Calculated properties

Formula & Symmetry & Method & Logarithmic average phonon frequency ω_log [meV] & r2SCAN London penetration depth λL in the clean limit [nm] & ξ0 (clean limit, r2SCAN) [nm] & Spread of SC gap Δ(k) over the FS, r2SCAN [%] & r2SCAN-calculated λ × mean-squared phonon energy [meV²] \\
\hline
AcZn2 & Imma & r²SCAN & 7.4 & 77 & 33 & 25 & 99 \\